First-principles data

formula & space group & method & shifted height of the branch point above the conduction-band bottom [eV] \\
\hline
Be2Sn2AsP3 & C2 & derived from HSE06 and from an estimate of the branch point (r2SCAN) & -1.160 \\